compound; space group; theory; result
K3H3O; Cm, no. 8; rev-vdW-DF2; ΔH_f -0.76 eV per atom
Ni3Mg2Si; R-3m, no. 166; DFT (r2SCAN); bulk modulus B 140 GPa